ZnCoBa2O2S2 (P3m1, no. 156); PBEsol+SOC; net magnetic moment: 0.4 μB per atom
Mn2MoB4 (Immm, no. 71), (100) facet, 7.5 Å slab; HISS (remark: doubtful); work function: 4.8 eV
TiScH3 (P4/nmm, no. 129); r²SCAN, from the Fermi surface; mean plasma frequency: 3.56 eV
MoSrF6 (C2/m, no. 12); r2SCAN; theoretical band gap: 0.0 eV
CrB-type ScSi (Cmcm, no. 63); LAK; formation energy: -0.8 eV per atom
LaHO (P4/nmm, no. 129); r²SCAN+rVV10; net magnetic moment: 0.0 μB per atom
Y3La5 (Pmmm, no. 47); r2SCAN; elastic constant (C44): 25.6 GPa; elastic constant (C55): 25.6 GPa; elastic constant (C66): 25.1 GPa
famatinite Cu3SbS4 (I-42m); r2SCAN; density: 4.72 g/cm³; energy above competing phases: 15 meV/atom; cohesive energy: 3.57 eV/atom; states at Fermi level: 0.12 per eV per atom [experiment: density = 4.52 g/cm³ (famatinite)]
KEuSiS4 (P21); AM05; net magnetic moment: 0.9 μB per atom
AlPt6Ta (P4/mmm, no. 123); EAM (force field); shear modulus (Hill average): 43.01 GPa; Young's modulus (Hill average): 121.2 GPa; elastic constant C11: 246.8 GPa; elastic constant C12: 207.5 GPa; elastic constant C13: 204.2 GPa; elastic constant C33: 262.8 GPa
AlCrTa6 (Pm-3, no. 200); r2SCAN; interband ε2 (0.5 eV): 81; interband ε2 (0.75 eV): 60; interband ε2 (1 eV): 49; interband ε2 (1.25 eV): 49; interband ε2 (1.5 eV): 47; interband ε2 (2 eV): 31
In3MgO (Pm-3m, no. 221); PBEsol; density of states within about 0.2 eV of the Fermi level: 0.451 states/eV per atom; elastic constant C11: 44.93 GPa; elastic constant C12: 54.67 GPa; elastic constant C44: -6.99 GPa
Al6RhSr (P4/mmm, no. 123); PBEsol (remark: without LO-TO splitting); highest zone-center phonon frequency: 390 cm⁻¹
GaZnY (P63/mmc, no. 194), (10-10) facet, half a layer of Y termination above ZnGa; r2SCAN; work function: 2.7 eV
GdPoI (Pmmn); r²SCAN+rVV10; energy above hull: 9 meV/atom; cohesive energy: 4.16 eV/atom; density: 6.81 g/cm³; formation energy with spin-orbit coupling: -1.362 eV/atom
Bi2Rh2NbSc (Pmn21, no. 31); HSE06; theoretical least direct gap: 1.16 eV; theoretical band gap with spin-orbit coupling: 0.86 eV; theoretical least direct gap with spin-orbit coupling: 1.15 eV